Calculated properties

[r2SCAN + spin-orbit coupling] MgSiSr (P6₃/mmc, hexagonal): SOC-induced valence-band spin splitting = 0.00 meV, valence-band linear Rashba/Dresselhaus spin-splitting coefficient = 0.00 eV Å, energy separation of the spin-split conduction bands = 0.00 meV, coefficient α of the linear-in-k spin splitting in the conduction band = 0.00 eV Å